formula; symmetry; method; result
silver niobate (AgNbO₃); Pm-3m, cubic; DFT-LDA; "unit cell volume 60.64 Å³; number of atoms in the cell 5; volume per atom 12.13 Å³"
ScIn3Se4Te2; Cm; PET-OMat-S+D3(BJ) (machine-learned potential); "unit cell volume (20 atoms) 575.3 Å³; volume per atom 28.76 Å³"
AuGa2; Fm-3m; r2SCAN meta-GGA; unit cell volume (Z = 4) 227.2 Å³
BaMgAl₂Ga; F222, orthorhombic; MACE-MPA-0 (machine-learned potential); "unit cell volume 499.9 Å³; number of atoms in the cell 20; volume per atom 25.00 Å³"
AlBP₂; Cm, monoclinic; PET-OMat-S (machine-learned potential); "unit cell volume (Z = 4) 281.6 Å³; volume per atom 17.60 Å³"
CaAl₂B₂O₇; R32, rhombohedral; MACE-MPA-0 (machine-learned potential); "unit cell volume (hexagonal axes) 485.1 Å³; number of formula units Z 3; volume per atom 13.47 Å³"
NaTlSe2S; Cm; WC; "unit cell volume 262.3 Å³; number of atoms in the cell 10"
CuSn4; I4/mmm; r2SCAN meta-GGA; "unit cell volume (10 atoms) 248.8 Å³; volume per atom 24.88 Å³"
BaCrRuH₇; P4₂/mmc, tetragonal; r2SCAN meta-GGA; "unit cell volume 223.6 Å³; number of formula units Z 2"
KGe₂SbTe₄; C2/m, monoclinic; r2SCAN+rVV10; "unit cell volume 508.3 Å³; number of formula units Z 2"
Si₂Sb₂Te; P2₁/c, monoclinic; r2SCAN+rVV10; "unit cell volume 587.2 Å³; number of formula units Z 4"
BaPd₂P₂; P4/mmm, tetragonal; r2SCAN meta-GGA; "unit cell volume 105.3 Å³; number of atoms in the cell 5"
ordered Cd₀.₇₅Zn₀.₂₅Se; Pm, monoclinic; r2SCAN meta-GGA; unit cell volume (8 atoms) 216.9 Å³
sodium iodide (NaI); Fm-3m, cubic; RPBE; "unit cell volume 301.3 Å³; number of atoms in the cell 8; volume per atom 37.66 Å³"
La₂SiAs₃; Ibam, orthorhombic; r2SCAN meta-GGA; unit cell volume (24 atoms) 594.7 Å³
V3SiB4; Pmmm; r2SCAN meta-GGA; "unit cell volume 70.64 Å³; number of formula units Z 1; volume per atom 8.830 Å³"
GaSeBr; Pnma; r2SCAN+rVV10; "unit cell volume 327.2 Å³; number of atoms in the cell 12"
NbReSi; Ima2, orthorhombic; r2SCAN meta-GGA; "unit cell volume 538.9 Å³; number of formula units Z 12"
SrRhPdP₂; I-4m2, tetragonal; r2SCAN meta-GGA; "unit cell volume 170.3 Å³; number of formula units Z 2; volume per atom 17.03 Å³"
Ti₃Pt₂PdGa₂Al; Amm2, orthorhombic; r2SCAN meta-GGA; "unit cell volume (Z = 2) 279.3 Å³; volume per atom 15.52 Å³"
RhPt3; Pm-3m; r2SCAN-L; unit cell volume (4 atoms) 61.11 Å³
carbon disulfide (CS₂); P-3m1, trigonal; r2SCAN+rVV10; unit cell volume (Z = 1) 42.68 Å³
YbCo₂Si₂; Fmmm, orthorhombic; DFT (PBEsol); "unit cell volume 280.6 Å³; number of formula units Z 4"
C₆H₃F₃; C2/c, monoclinic; r2SCAN+D4; "unit cell volume 518.1 Å³; number of formula units Z 4"